Cu3Hf3S8 [R-3m] was studied in r²SCAN, where its theoretical band gap with spin-orbit coupling equals 0.00 eV.
Y4TaN5 (yttrium tantalum nitride) [I4] was studied in HSE, where its theoretical band gap with spin-orbit coupling equals 0.00 eV.
Within r2SCAN+rVV10, Rb2PaNpSe4 (rubidium protactinium neptunium selenide) [P2/m] is found to have a theoretical band gap with spin-orbit coupling of 0.00 eV.
Within r²SCAN, CoIrCuSi [F-43m] is found to have a theoretical band gap with spin-orbit coupling of 0.00 eV.
Within HSE, SnTi4PbBa2O12 [Pmm2] is found to have a theoretical band gap with spin-orbit coupling of 2.74 eV.
Within r²SCAN, intermetallic MgAu2In [Fm-3m] is found to have a theoretical band gap with spin-orbit coupling of 0.00 eV.
Within r²SCAN, Mg2Ir3Si (magnesium iridium silicide) [Cmmm] is found to have a theoretical band gap with spin-orbit coupling of 0.00 eV.
As measured, SrPd2Bi2 (CaBe2Ge2 type, P4/nmm) has a band gap of 0 eV (a metal, no gap). Within HSE, intermetallic SrPd2Bi2 [C2/m] is found to have a theoretical band gap with spin-orbit coupling of 0.00 eV.